Calculated properties

According to r2SCAN meta-GGA, MgCu (Pm-3m, cubic) has a Bader partial charge averaged over Mg sites of 1.55 e and a Bader partial charge averaged over Cu sites of -1.55 e.
At the r2SCAN+rVV10 level, B2S2O9 (C2) (+0.5% biaxial strain in the (001) plane) shows a hole effective mass m$_h$* harmonically averaged over directions of 2.779 m0.
At the r2SCAN + spin-orbit coupling level, NiPd9Zn2 (P4/mmm) shows an orbital moment of Ni for c-axis magnetisation of 0.072 Bohr magnetons and a Ni orbital moment for magnetization along the a axis of 0.096 Bohr magnetons.
According to r2SCAN+rVV10 with HSE06 band edges, O on S's site in InSiS3 (C2/m) (site 4i at 0.31 0 0.11, in the growth that favours it most) (remark: further charges may be stable) has a defect formation energy of the +2 charge state for E$_F$ at the valence band edge of 0.02 eV and a defect formation energy of the 0 charge state for E$_F$ at the valence band edge of 1.06 eV.
According to r2SCAN meta-GGA, MnRh$_2$Te$_2$Se$_2$ (C2/m, monoclinic) (T = 300 K) has a 50% thermal conductivity accumulation frequency at 100 nm grain size of 63 1/cm and a 90% thermal conductivity accumulation frequency at 100 nm grain size of 119 1/cm.
At the r2SCAN meta-GGA level, GaO (gallium(II) oxide) (P4$_2$/m, tetragonal) shows an enthalpy of formation of -1.73 eV/atom.
At the WC level, In$_5$GaP$_4$Sb$_2$ (C222, orthorhombic) (remark: doubtful: it includes the strain energy of another functional's geometry) shows an enthalpy of formation of -0.13 eV/atom.
According to r2SCAN meta-GGA, Na$_3$MoO$_3$F$_3$ (R3, rhombohedral) (remark: signs depend on the cell's orientation) has a d11 coefficient of 0.5 pC/N, a d14 coefficient of 0.7 pC/N, a d15 coefficient of 7.3 pC/N, a d22 coefficient of 0.8 pC/N, a d31 coefficient of -1.6 pC/N and a d33 coefficient of 8.3 pC/N.